At the SCAN level, TlCl (Pm-3m) shows a formation energy of -1.14 eV per atom. Experiment gives it a formation enthalpy of -204.1 kJ/mol, or -1.058 eV/atom (298 K). At the r2SCAN+U level, SrNiF4 (P2_1/c) shows a mean Bader charge (Sr) of 1.74 e, a mean Bader charge (Ni) of 1.49 e and a mean Bader charge (F) of -0.81 e. According to r2SCAN meta-GGA, Sc4C2Bi (R-3m) has a mean interband ε2 from 800 to 2500 nm of 23. According to r2SCAN meta-GGA, Y2Zr2O5Se2 (I4/mmm) has a strongest infrared line of 563 cm-1, a strongest infrared line's intensity of 4068 km/mol, a total infrared intensity of 13799 km/mol and a highest polar longitudinal frequency of 940 cm-1. According to r2SCAN+rVV10 shifted to the HSE06 gap, KHgTlTe (F-43m) has a refractive index at long wavelengths of 3.28, an electronic permittivity of 10.8, a refractive index at 589 nm of 4.55, an onset of direct absorption at 1 per μm of 1.65 eV, a calculated onset above band gap of 0.00 eV and an onset of direct absorption at 10 per μm of 1.85 eV. At the r2SCAN+rVV10 level, SbSeI (P2_1/m) shows a layer ionisation energy of 5.90 eV, a layer electron affinity of 4.28 eV, a layer thickness between outermost nuclei of 4.27 Å, a layer spacing in the crystal of 6.82 Å and a shortest contact between layers of 3.92 Å. According to r2SCAN+rVV10, In3TeI7 (P3m1) has a volume of 37.5 Å³ per atom. According to r2SCAN meta-GGA, Mn6FeRu (Cmmm) has an absorption of a small sphere in water (400 to 700 nm) of 11 μm²/μm³ and an absorption of a small sphere in water (700 to 1350 nm) of 3.9 μm²/μm³. According to r2SCAN+rVV10, KHg2AlSe4 (I222) has a quadrupole coupling size (Al) of 1.00 MHz, a highest NQR line (Al) of 0.268 MHz, a field gradient Vzz (Se) of 29.5 ×10²¹ V/m² and a field gradient's asymmetry (Se) of 0.85. According to r2SCAN+rVV10 with HSE06 band edges, a tellurium-for-iodine substitution (Te_I) in Tb7RhI12 (R-3) (site 18f at 0.05 0.18 0.84, in the growth that favours it most) has a formation energy with Fermi level in mid gap of 0.45 eV. At the r2SCAN+rVV10 with HSE06 band edges level, an arsenic-for-tellurium substitution (As_Te) in BiSiTe3 (P-31m) shows a transition level above valence band (0/-1) of 0.02 eV and a transition level below conduction band (0/-1) of 1.16 eV. According to r2SCAN meta-GGA, SrFeCoSi2 (I-4m2) has a mean interband ε2 from 800 to 2500 nm of 21. At the r2SCAN meta-GGA level, Sc2V3O8 (C2/m) shows a formation energy of -3.12 eV per atom. According to r2SCAN+rVV10, K2TlGdI6 (P2_1/c) has a bulk modulus of 14 GPa. At the HSE06 hybrid DFT level, In on Si's site next to interstitial Fe in diamond cubic Si (Fd-3m) shows a transition level above valence band (+1/0) of 0.16 eV and a transition level below conduction band (+1/0) of 0.98 eV. According to r2SCAN meta-GGA, ScHfGa2 (Amm2) has a states at the Fermi level of 0.61 per eV per atom. At the PBEsol+D3(BJ)-ATM level, orthorhombic perovskite BaTiO3 (+1.8% shear strain between [001] and [010]) shows a calculated band gap of 1.95 eV. Experiment gives BaTiO3 (perovskite) a band gap of 3.2 eV (approximate, undoped). According to r2SCAN meta-GGA, Sc6AlSn2 (P-62m) has an electrons per atom (filled shells, Sn 5p) of 3.5 and a band centre from the Fermi level (filled shells, Sn 5p) of -2.23 eV. According to r2SCAN meta-GGA, KAgIrF6 (P312) has a mean electron effective mass of 9.30 electron masses. According to r2SCAN meta-GGA, YAu2In4 (P2_1/m) has a states at the Fermi level per eV per atom of its element (Y 4d) of 0.59, a states at the Fermi level per eV per atom of its element (Au 5d) of 0.058, a states at the Fermi level per eV per atom of its element (In 5s) of 0.060 and a states at the Fermi level per eV per atom of its element (In 5p) of 0.21. At the r2SCAN meta-GGA level, La2Pd4AsP3 (P-4m2) shows a quadrupole coupling size (As) of 88.9 MHz and a highest NQR line (As) of 44.4 MHz. According to DFT (PBEsol), L12 VPd3 (remark: not the ground state) has a density of states within about 0.2 eV of the Fermi level of 1.143 states/eV per atom, a mean Fermi velocity of 2.231 10⁵ m/s, a spin polarisation near the Fermi level of 89.91 % and a largest spin moment on one atom of 1.314 μB. At the DFT-LDA level, PbNiBiF (P4/nmm) (-0.75% uniaxial strain along [001]) shows a calculated band gap of 0.00 eV. At the r2SCAN+rVV10 level, ZrSeS2 (P2_1/m) (remark: without LO-TO splitting) shows a highest zone-center phonon frequency of 531 cm⁻¹. At the r2SCAN meta-GGA level, the (112) surface of LaPdIn4 (Cmcm) (ending in In over Pd) shows an outer atoms move out from slab middle (In) of -0.03 Å. At the r2SCAN meta-GGA level, Cu2CdGeTe2S2 (Fmm2) shows an energy above hull of 64 meV/atom, a cohesive energy of 3.22 eV/atom, a density of 5.47 g/cm³ and a formation energy with spin-orbit coupling of -0.318 eV/atom. At the r2SCAN meta-GGA level, Fe14Si4Te5 (Cmmm) shows a bulk modulus of 77 GPa. According to DFT (PBEsol), wolframite-type MgWO4 (P2/c) has a lowest optical phonon at the zone centre (negative if imaginary) of 97.07 cm⁻¹. According to r2SCAN meta-GGA, La6N3S4Cl (Pnma) has a distance to the next valence band of 0.00 eV. According to r2SCAN with HSE06 band edges, a nitrogen-for-sulfur substitution (N_S) in Cu3VTe3S (R3m) (in the growth that favours it most) has a formation energy with Fermi level at valence band top (charge 0) of 2.13 eV and a formation energy with Fermi level at valence band top (charge -1) of 2.18 eV. At the r2SCAN meta-GGA level, BaRhGe3 (I4mm) shows a unscreened plasma energy of free electrons of 3.98 eV, a least unscreened plasma energy over polarisations of 3.84 eV, a plasmonic quality −ε1/ε2 at 633 nm of 0.46, a sunlight absorbed by an opaque piece of 40 %, a daylight through a 10 nm film of 40 % and a mean interband ε2 from 800 to 2500 nm of 47. According to r2SCAN + spin-orbit coupling, electrons in HfZrO4 (I41/a) has a highest power factor over relaxation time (300 K) of 15 ×10¹⁰ W/(m K² s), a highest power factor over relaxation time (600 K) of 34 ×10¹⁰ W/(m K² s) and a highest power factor over relaxation time (900 K) of 45 ×10¹⁰ W/(m K² s).